DFT-r2SCAN gives V5Mo4Cr2 (P-1) an energy above the hull (EAH) of 83 meV atom⁻¹, a cohesive energy per atom of 4.82 eV atom⁻¹, a DOS at the Fermi level of 0.78 per eV per atom, an unenhanced Sommerfeld coefficient γ of 20.1 mJ/(mol K²) and a crystal density of 8.01 g/cm3. DFT-r2SCAN predicts that Ho4RhIn (F-43m) has an energy above the hull (EAH) of 0.0 meV atom⁻¹, a DOS at the Fermi level of 0.46 per eV per atom, an unenhanced Sommerfeld coefficient γ of 6.54 mJ/(mol K²) and a crystal density of 9.45 g/cm3.